## SrAgZnSi2 (space group I-4m2)
SCAN results
conventional cell volume (10 atoms): 192.6 Å³

## Cs2TlRhCl6 (space group Fm-3m)
vdW-DF2 results
conventional cell volume (40 atoms): 1276 Å³
volume per atom: 31.91 Å³

## Ta2O5 (space group Pmm2)
LDA results
conventional cell volume: 168.4 Å³
number of formula units Z: 2
volume per atom: 12.03 Å³

## Zr2S3 (space group Fddd)
r2SCAN results
conventional cell volume (80 atoms): 1643 Å³